First-principles data

Within r2SCAN, LaYS2 (P4/mmm) is found to have a real dielectric function ε1(633 nm) of -4.6 and an optical dielectric constant (imaginary part, 633 nm) of 2.4.

barium copper silicide (Ba₃Cu₄Si₄) (No. 12) was studied in r2SCAN, where its real dielectric function ε1(633 nm) equals -3.1 and its optical dielectric constant (imaginary part, 633 nm) equals 12.

TaRh₃Ga₂ intermetallic (No. 123) was studied in r2SCAN, where its real dielectric function ε1(633 nm) equals 2.2 and its optical dielectric constant (imaginary part, 633 nm) equals 24.

palladium copper germanide (Pd₅CuGe) (No. 15) was studied in r2SCAN, where its real dielectric function ε1(633 nm) equals -8.4 and its optical dielectric constant (imaginary part, 633 nm) equals 21.

Within r2SCAN+rVV10, La₂Ir intermetallic (No. 164) is found to have a real dielectric function ε1(633 nm) of -4.7 and an optical dielectric constant (imaginary part, 633 nm) of 9.6.

La₃Rh₂PtSn₃ intermetallic (No. 189) was studied in r2SCAN, where its real dielectric function ε1(633 nm) equals 6.3 and its optical dielectric constant (imaginary part, 633 nm) equals 22.

Au₃Zn intermetallic (No. 64) was studied in r2SCAN, where its real dielectric function ε1(633 nm) equals -16 and its optical dielectric constant (imaginary part, 633 nm) equals 8.0.

Within r2SCAN+rVV10, Hg2InCl (Cmcm) is found to have a real dielectric function ε1(633 nm) of 26 and an optical dielectric constant (imaginary part, 633 nm) of 20.

Mg₃Cu₁₃ intermetallic (No. 99) was studied in r2SCAN, where its real dielectric function ε1(633 nm) equals -14 and its optical dielectric constant (imaginary part, 633 nm) equals 4.7.

Within r2SCAN, lanthanum palladium germanide (LaPd₂Ge₂) (No. 139) is found to have a real dielectric function ε1(633 nm) of -0.67 and an optical dielectric constant (imaginary part, 633 nm) of 7.7.

LaMgNiGa₂ intermetallic (No. 44) was studied in r2SCAN, where its real dielectric function ε1(633 nm) equals -1.0 and its optical dielectric constant (imaginary part, 633 nm) equals 18.

Ti3IrSe8 (R-3m) was studied in r2SCAN+rVV10, where its real dielectric function ε1(633 nm) equals 5.3 and its optical dielectric constant (imaginary part, 633 nm) equals 13.